DFT results

r2SCAN+U predicts that Cs3CaNp2O9 (P3m1) has a magnetic moment per atom of 0.1 μB/atom. r2SCAN+rVV10 gives trigonal calcium magnesium bismuth arsenide (CaMg2BiAs) (P3m1, trigonal) (at 300 K) a third-order force as a percentage of the second-order force for classical thermal displacements of 20, a percent of heat-carrying phonon scattering due to four-phonon processes of 7 and a coherence contribution to lattice thermal conductivity in percent of 2. r2SCAN+rVV10 predicts that rhombohedral cesium yttrium protactinium sulfide (Cs4Y3PaS8) (R-3m, rhombohedral) has an yttrium electric field gradient (V_zz) of 2.34 ×10²¹ V/m² and an yttrium electric field gradient (EFG) asymmetry parameter of 0.54. DFT (PBE) predicts that triclinic Rb2In2Te6O16 (P-1, triclinic) has an E_form of -1.3 eV per atom. hybrid DFT (HSE06) predicts that tetragonal francium sodium sulfide (FrNaS) (P4/nmm, tetragonal) has a calculated min. direct gap of 3.14 eV, a calculated electronic band gap E_g with SOC included of 2.95 eV and a calculated lowest direct bandgap including spin-orbit interaction of 3.06 eV. DFT (r2SCAN) predicts that orthorhombic Ca-La-Ni-Al compound CaLaNi2Al4 (Amm2, orthorhombic) has an absorptive part of the interband relative permittivity at 3 eV of 12 and an absorptive part of the interband relative permittivity at 5 eV of 7.7. hybrid DFT (HSE06) predicts that a (1 0 0)-oriented surface of orthorhombic calcium tin sulfide (Ca2SnS4) (Pbam, orthorhombic) (14.1 Å film) has a γ_surf of 0.8 J/m^2. Boltzmann equation in r2SCAN gives rhombohedral ordered ZnSe0.8S0.2 (R3m, rhombohedral) a fraction of the phonon thermal conductivity carried by interband tunneling at room temperature (r2SCAN BTE) of 1.20 %, a ratio of largest to smallest principal lattice thermal conductivity at room temperature from the phonon Boltzmann equation at the r²SCAN level of 1.18, a smallest principal value of the lattice thermal conductivity tensor at room temperature calculated with the r²SCAN functional of 13.3 W m-1 K-1, a mean phonon Γ/ω at room temperature (r2SCAN BTE) of 1.34 % and an average κ_L at room temperature (BTE, r2SCAN) of 14.93 W m-1 K-1. DFT (PBEsol) predicts that MgSe (P21/m) (at 1.5 GPa) has a cell volume per atom of 23 A^3/atom. rVV10 predicts that trigonal ZrHf2S3Se3 (P31m, trigonal) (remark: without LO-TO splitting) has an ω_max(Γ) of 291 cm-1. r2SCAN shifted to the HSE06 gap gives monoclinic potassium calcium rhodium oxide (K3Ca2RhO6) (C2/m, monoclinic) a calculated optical absorption onset relative to E_g of 0.03 eV, a direct-transition absorption onset at α = 10 × 10⁴ cm⁻¹ of 1.72 eV and a theoretical maximum power conversion efficiency of a 0.5 μm thick solar cell from direct absorption of 20.7 %. r2SCAN with spin–orbit coupling predicts that valence-band holes in orthorhombic LiRb2AsO4 (Cmc21, orthorhombic) (remark: The holes are so heavy that they may hop rather than move in bands, which the calculation assumes) has a Seebeck coefficient (1e+18 cm⁻³ doping, 900 K) of 836 uV/K, a Seebeck coefficient (1e+19 cm⁻³ doping, 900 K) of 638 uV/K, a Seebeck coefficient (1e+20 cm⁻³ doping, 900 K) of 440 uV/K and a Seebeck coefficient (1e+21 cm⁻³ doping, 900 K) of 241 uV/K. DFT (r2SCAN) gives orthorhombic Sc-W-Mo compound ScW5Mo6 (Immm, orthorhombic) a density of states at the Fermi level with spin-orbit coupling of 0.52 per eV per atom. DFT (r2SCAN) predicts that tetragonal thallium manganese bromide (Tl2MnBr5) (P4/mmm, tetragonal) has an energy width of the spin-wave spectrum of 129 meV. DFT (r2SCAN) gives rhombohedral CdSn4P6O24 (R-3, rhombohedral) a hull distance of 0.0 meV/atom, a cohesive energy of 5.11 eV per atom, a D_calc of 4.15 g/cm³ and a SOC-corrected formation energy of -2.180 eV per atom. r2SCAN+U gives SrBiCoRuO6 (Pc) a hull distance of 7 meV/atom, a D_calc of 7.40 g/cm³ and a SOC-corrected formation energy of -1.701 eV per atom. DFT (r2SCAN) predicts that orthorhombic Hf-Ga-Sn compound HfGaSn (Cmcm, orthorhombic) has an E_form of -0.3 eV per atom. DFT (r2SCAN) predicts that orthorhombic Cr-Ni-Ir compound Cr5NiIr6 (Immm, orthorhombic) has a nickel electric field gradient (V_zz) of -0.91 ×10²¹ V/m², a nickel electric field gradient (EFG) asymmetry parameter of 0.33, an absolute value of eQV_zz/h at the nickel nucleus of 3.55 MHz and a highest pure quadrupole resonance frequency of nickel of 1.81 MHz. DFT (r2SCAN) predicts that orthorhombic strontium hafnium oxide (SrHfO3) (Cmcm, orthorhombic) has an electron effective mass along [001] of 0.43 m_0, an effective mass of electrons along the crystallographic b axis of 0.43 m_0 and an electron effective mass along [100] of 2.6 m_0. DFT (r2SCAN) gives tetragonal lanthanum zinc silicide (LaZnSi) (I-4m2, tetragonal) a volume magnetization μ_0M of 0.039 T and a degree of spin polarisation at the Fermi energy of 9 %. r2SCAN+rVV10 with HSE06 band edges predicts that 4H SiC(0001)A deposited on LiRhO2(0001) has a barrier height for holes going from SiC to LiRhO2 of 1.87 eV and a barrier height for electrons going from LiRhO2 to SiC of 1.63 eV. DFT (r2SCAN) gives cubic Mo-W-Al compound Mo2WAl (Fm-3m, cubic) a density of states N(E) averaged over approximately E_F ± 0.2 eV of 0.817 states/eV per atom, a ⟨v_F⟩ of 4.513 10⁵ m/s, a ħω_p (directional average) of 5.592 eV and a ρ × λ (directional average) of 8.167 10⁻¹⁶ Ω m². r2SCAN+rVV10 gives orthorhombic In2O2F6 (Fmmm, orthorhombic) (remark: has imaginary modes) a lowest phonon frequency ω_min (imaginary shown as negative) of -13 cm-1 and a maximum phonon frequency of 1615 cm-1. hybrid DFT (HSE06) gives cubic sodium strontium technetium hydride (NaSr2TcH6) (Fm-3m, cubic) a calculated VBM–CBM gap of 2.8 eV.